Task: estimate the r2SCAN+rVV10 result for the (103) surface of Tm2Hg (I4/mmm).
Answer: surface energy 1.2 J/m²

Q: What does r²SCAN give for MnNiZnGa (F-43m)?
A: The permittivity at 633 nm (ε1) is -0.42 and the permittivity at 633 nm (ε2) is 8.8.

Task: estimate the r²SCAN result for Y3Ag2Au (#123).
Answer: wavelength (dip in reflectance) 390 nm and reflectance (dip in reflectance) 25 %

Q: What does r²SCAN give for HfCu4Zn8 (#139)?
A: The width of hyperbolic range is 0.00 eV and the mean interband ε2 from 800 to 2500 nm is 59.